{"formula": "SiO2 (100) [P41212]/rhombohedral SrCN2 (01-12)", "xc": "r²SCAN+rVV10 with HSE06 band edges", "Ev(SiO2) - Ev(SrCN2) [eV]": -2.86, "Ec(SiO2) - Ec(SrCN2) [eV]": 0.29}
{"formula": "orthorhombic TlAgTe (001)/cubic BAs (110)", "xc": "r²SCAN+rVV10 with HSE06 band edges", "Ev(TlAgTe) - Ev(BAs) [eV]": -0.05, "Ec(TlAgTe) - Ec(BAs) [eV]": -0.93}
{"formula": "antiperovskite Sr3BiN (100)/tetragonal AgTcO4 (001)", "xc": "r²SCAN+rVV10 with HSE06 band edges", "Ev(Sr3BiN) - Ev(AgTcO4) [eV]": 2.38, "Ec(Sr3BiN) - Ec(AgTcO4) [eV]": 0.59}
{"formula": "cubic SrSe (100)/cubic MgTe2 (100)", "xc": "r²SCAN+rVV10 with HSE06 band edges", "Ev(SrSe) - Ev(MgTe2) [eV]": -0.0493, "Ec(SrSe) - Ec(MgTe2) [eV]": 1.15}
{"formula": "orthorhombic Ag3PSe4 (010)/tetragonal CuInSe2 (101)", "xc": "r²SCAN+rVV10 with HSE06 band edges", "Ev(Ag3PSe4) - Ev(CuInSe2) [eV]": -0.343, "Ec(Ag3PSe4) - Ec(CuInSe2) [eV]": 0.243}
{"formula": "cubic Cu3NbSe4 (110)/perovskite YScO3 (001)", "xc": "r²SCAN+rVV10 with HSE06 band edges", "Ev(Cu3NbSe4) - Ev(YScO3) [eV]": 1.20, "Ec(Cu3NbSe4) - Ec(YScO3) [eV]": -2.96}
{"formula": "tetragonal NdOBr (001)/cubic GaAs (100)", "xc": "r²SCAN+rVV10 with HSE06 band edges", "remark": "4f levels left out", "Ev(NdOBr) - Ev(GaAs) [eV]": -3.15, "Ec(NdOBr) - Ec(GaAs) [eV]": 1.04}
{"formula": "tetragonal AgInSe2 (110)/tetragonal InGaAs2 (100) [zincblende (110)]", "xc": "r²SCAN+rVV10", "remark": "not checked against measurements", "Ev(AgInSe2) - Ev(InGaAs2) [eV]": -0.43, "Ec(AgInSe2) - Ec(InGaAs2) [eV]": -0.32}